Calculated properties

trigonal InI3 (P-3) / DFT-r2SCAN / ρ: 5.09 g/cm^3 / energy relative to competing phases: 29 meV per atom / atomization energy per atom: 2.14 eV per atom; vs lab value: InI3 (P21/c): cohesive energy = 2.06 eV per atom (heats of formation); InI3 (monoclinic, P21/c): density = 4.69 g/cm³ (298 K)
MgCrN2 (R-3m) / DFT-r2SCAN / ρ: 4.71 g/cm^3 / energy relative to competing phases: 32 meV per atom / atomization energy per atom: 4.53 eV per atom / electronic density of states at the Fermi level N(E_F): 0.26 per eV per atom
Pb2La2O7 (Fd-3m) / DFT-r2SCAN / ρ: 8.00 g/cm^3 / atomization energy per atom: 5.36 eV per atom
trigonal LaAuCdAs2 (P3m1) / DFT-r2SCAN / ρ: 8.033 g/cm^3 / ⟨d_NN⟩: 2.739 Å / lattice parameter a: 4.422 Å / cell parameter along the c axis: 7.301 Å / average nearest-neighbor distance at the 3-coordinate Au site: 2.572 Å
glassy Ge5Se7Te88 / r²SCAN+rVV10 (remark: a learned potential made the glass) / mass density: 5.63 g/cm^3
monoclinic ZrMo2Mn9 (Cm) / DFT-r2SCAN / ρ: 7.59 g/cm^3
cubic Ni2MnSb (Pm-3m), (001) in-plane biaxial strain of -1.2% / DFT-PBEsol / ρ: 8.888 g/cm^3 / ⟨d_NN⟩: 2.520 Å / shortest Ni nearest-neighbour distance: 2.422 Å / maximum first-shell bond length around nickel: 2.840 Å / lattice strain perpendicular to the (001) planes: 1.883 %
amorphous Si52Sr31Ti11B6 oxide / r²SCAN+rVV10 (remark: a learned potential made the glass) / mass density: 3.289 g/cm^3 / elastic modulus: 65.662 GPa / average cation coordination number: 5.026 / mean bond length ⟨d⟩: 2.077 Å / energy of formation ΔE_f: -3.137 eV per atom
monoclinic ScHf5N6 (C2/m) / DFT-r2SCAN / ρ: 12.26 g/cm^3 / energy relative to competing phases: 14 meV per atom / atomization energy per atom: 7.35 eV per atom / electronic density of states at the Fermi level N(E_F): 0.28 per eV per atom
orthorhombic ScNiB3 (Cmcm) / DFT-r2SCAN / ρ: 4.94 g/cm^3 / energy relative to competing phases: 65 meV per atom / atomization energy per atom: 6.03 eV per atom / electronic density of states at the Fermi level N(E_F): 0.19 per eV per atom
glassy Sn0.6In0.4O1.8 / r²SCAN+rVV10 (remark: a learned potential made the glass) / mass density: 6.66 g/cm^3
amorphous In65Sn15Zn14Si6 oxide / r²SCAN+rVV10 (remark: a learned potential made the glass) / mass density: 6.437 g/cm^3 / elastic modulus: 107.111 GPa / average cation coordination number: 5.433 / mean bond length ⟨d⟩: 2.104 Å / energy of formation ΔE_f: -1.831 eV per atom
CeS (Fm-3m) / DFT-r2SCAN / ρ: 5.84 g/cm^3 / energy relative to competing phases: -193 meV per atom / atomization energy per atom: 5.81 eV per atom / electronic density of states at the Fermi level N(E_F): 0.85 per eV per atom; vs lab value: density = 5.98 g/cm³ (cubic), cohesive energy = 288.83 kcal/mol
orthorhombic In2Cr2F7 (Cmmm) / r²SCAN+U / ρ: 5.03 g/cm^3
tetragonal Li2SrSiO4 (I-42m) / DFT-r2SCAN / ρ: 3.62 g/cm^3 / atomization energy per atom: 5.51 eV per atom
NaC6Sb3 (P-3m1) / DFT-r2SCAN / ρ: 4.37 g/cm^3 / energy relative to competing phases: 59 meV per atom / electronic density of states at the Fermi level N(E_F): 0.33 per eV per atom
glassy Sb43Si20Te37 / r²SCAN+rVV10 (remark: a learned potential made the glass) / mass density: 5.27 g/cm^3
cubic HfIn31Sb32 (P-43m) / r²SCAN+rVV10 / ρ: 5.71 g/cm^3 / energy relative to competing phases: 32 meV per atom / atomization energy per atom: 2.97 eV per atom / electronic density of states at the Fermi level N(E_F): 0.06 per eV per atom
tetragonal Sc3Al (I4/mmm) / DFT-PBEsol / ρ: 3.202 g/cm^3 / ⟨d_NN⟩: 3.042 Å / lattice parameter a: 4.302 Å / cell parameter along the c axis: 9.070 Å / average nearest-neighbor distance at the 12-coordinate Al site: 3.098 Å
trigonal Sn2GeSe3 (P3m1) / r²SCAN+rVV10 / ρ: 5.91 g/cm^3
glassy Ta2O5-doped HfO2 (19 mol% Ta2O5) / r²SCAN+rVV10 (remark: a learned potential made the glass) / mass density: 9.089 g/cm^3 / elastic modulus: 135.951 GPa / average cation coordination number: 6.372 / mean bond length ⟨d⟩: 2.078 Å / energy of formation ΔE_f: -3.488 eV per atom
trigonal CsGeSbI6 (P312) / DFT-r2SCAN / ρ: 3.963 g/cm^3 / ⟨d_NN⟩: 3.112 Å / lattice parameter a: 7.718 Å / cell parameter along the c axis: 8.844 Å / average nearest-neighbor distance at the 2-coordinate I site: 3.027 Å
triclinic WP2Se7 (P1) / r²SCAN+rVV10 / ρ: 5.16 g/cm^3 / energy relative to competing phases: 55 meV per atom / atomization energy per atom: 3.61 eV per atom
Nb2PS10 (P21212) / r²SCAN+D4 / ρ: 2.72 g/cm^3 / energy relative to competing phases: -6 meV per atom